With r2SCAN + spin-orbit coupling, we obtain for electron carriers in C2H5KN3O3PS2 in P-1 (remark: The electrons are so heavy that they may hop rather than move in bands, which the calculation assumes) an absolute Seebeck coefficient S(T = 900 K) at doping level N = 1e+18 cm⁻³ of -755 μV/K, an absolute Seebeck coefficient S(T = 900 K) at doping level N = 1e+19 cm⁻³ of -556 μV/K, an absolute Seebeck coefficient S(T = 900 K) at doping level N = 1e+20 cm⁻³ of -358 μV/K and an absolute Seebeck coefficient S(T = 900 K) at doping level N = 1e+21 cm⁻³ of -155 μV/K. With r2SCAN + spin-orbit coupling, we obtain for positive charge carriers (holes) in Sr2Zn3P2O14Te2 in P21/c (remark: The holes are so heavy that they may hop rather than move in bands, which the calculation assumes) an absolute Seebeck coefficient S(T = 900 K) at doping level N = 1e+18 cm⁻³ of 814 μV/K, an absolute Seebeck coefficient S(T = 900 K) at doping level N = 1e+19 cm⁻³ of 615 μV/K, an absolute Seebeck coefficient S(T = 900 K) at doping level N = 1e+20 cm⁻³ of 416 μV/K and an absolute Seebeck coefficient S(T = 900 K) at doping level N = 1e+21 cm⁻³ of 215 μV/K. Calculations on electron carriers in La2SrO4 in Fd-3m with r2SCAN + spin-orbit coupling yield an absolute Seebeck coefficient S(T = 900 K) at doping level N = 1e+18 cm⁻³ of -648 μV/K, an absolute Seebeck coefficient S(T = 900 K) at doping level N = 1e+19 cm⁻³ of -452 μV/K, an absolute Seebeck coefficient S(T = 900 K) at doping level N = 1e+20 cm⁻³ of -269 μV/K and an absolute Seebeck coefficient S(T = 900 K) at doping level N = 1e+21 cm⁻³ of -123 μV/K. Calculations on positive charge carriers (holes) in Sr5Ge2N6 in C2/c with HSE06 + spin-orbit coupling yield an absolute Seebeck coefficient S(T = 900 K) at doping level N = 1e+18 cm⁻³ of 734 μV/K, an absolute Seebeck coefficient S(T = 900 K) at doping level N = 1e+19 cm⁻³ of 536 μV/K, an absolute Seebeck coefficient S(T = 900 K) at doping level N = 1e+20 cm⁻³ of 339 μV/K and an absolute Seebeck coefficient S(T = 900 K) at doping level N = 1e+21 cm⁻³ of 149 μV/K.